Simulation summary

compound, space group, system, theory, remark, result
LuTe2, Immm, -, r2SCAN+rVV10, -, crystal density 8.26 g/cc; E_hull (compound itself excluded from the hull) 37 meV atom⁻¹; cohesion energy 4.45 eV per atom; electronic density of states at the Fermi level N(EF) 0.29 per eV per atom
AuGeLu, No. 186, +1.5% (0001) biaxial strain, PBEsol, doubtful, "near-Fermi-level density of states (DOS, window half-width ≈ 0.2 eV) 0.156 states/eV per atom"
O3-NaO₂Sc, -, -, PBEsol, without LO-TO splitting, ω_max(Γ) 528 cm⁻¹
O₄Rb₃Ta, No. 198, -, r2SCAN+rVV10, -, crystal density 4.90 g/cc; E_hull (compound itself excluded from the hull) 17 meV atom⁻¹; cohesion energy 5.21 eV per atom